Formula & Space group & Functional & Remark & Result \\
\hline
NdPt2AlSi & P4/nmm & r2SCAN & 4f moments left out & magnetic moment per formula unit 0.00 μB \\
Ni2S2Tl & I4/mmm, tetragonal & PBE & - & magnetic moment 0.00 μB/formula unit \\
Th3P4-type Nd3Te4 & - & PBE+D3 & 4f moments left out & net magnetic moment per formula unit 0.00 μB \\
Co2Sn3Te3 & R-3 & r2SCAN & - & total spin moment 0.00 μB/formula unit \\
Cu4NiO5 & I4/m, tetragonal & r2SCAN & - & total magnetic moment 0.00 μB/formula unit \\
K2Mg3P4Si & Ibam, orthorhombic & r2SCAN & - & total magnetic moment 0.00 μB per formula unit \\
F4LiMn & P21/c, monoclinic & r2SCAN+rVV10 & - & magnetic moment per formula unit 0.00 μB \\
Br6MnZr & R3, rhombohedral & r2SCAN+U+rVV10 & the magnetic order is undecided & total spin moment 5.00 μB per formula unit \\
Cd2SiTe4 & I-4 & r2SCAN+rVV10 & - & total magnetic moment 0.00 μB/formula unit \\
NiO2Y & C2/m, monoclinic & r2SCAN+U & - & net magnetic moment 0.00 μB/formula unit \\
GdH6Mn2 & F-43m, cubic & r2SCAN & - & magnetic moment per formula unit 0.00 μB \\
Si2B15O13S9 & P-1 & r2SCAN+rVV10 & - & net moment 0.00 μB/formula unit \\
CeN & Fm-3m & r2SCAN+rVV10 & - & magnetic moment 0.7 μB per formula unit \\
IrNiPtV & Pmmm, orthorhombic & r2SCAN & another spin order may be lower & magnetic moment 1.33 μB/formula unit \\
TlSe & Fm-3m & r2SCAN+rVV10 & - & magnetic moment 0.00 μB per formula unit \\
Ag2AlGd2Y & I4mm, tetragonal & optB86b-vdW+U & another spin order may be lower & net magnetic moment 14.66 μB/formula unit \\
Te4V2Zr & Cm, monoclinic & HSE06 & - & total spin moment 0.00 μB/formula unit \\
tetragonal Heusler FeRh2Sn & - & r2SCAN+D4 & - & total magnetic moment 4.11 μB/formula unit \\
Pd2PuSi2 & I4/mmm, tetragonal & LDA & - & magnetic moment per formula unit 0.00 μB \\
CuZn3 & Pnma & r2SCAN & - & magnetic moment 0.00 μB/formula unit \\
CoGa4Ni3Pt4 & P-1, triclinic & HSE06 & another spin order may be lower & total spin moment 3.79 μB/formula unit \\
CsTlI4 & Cmcm & PBE & - & total magnetic moment 0.00 μB/formula unit \\
Br12Sc2Sn3 & P21/m, monoclinic & r2SCAN & - & net magnetic moment per formula unit 0.00 μB \\
Cd2IrY & Cmcm, orthorhombic & r2SCAN & - & total spin moment per formula unit 0.00 μB \\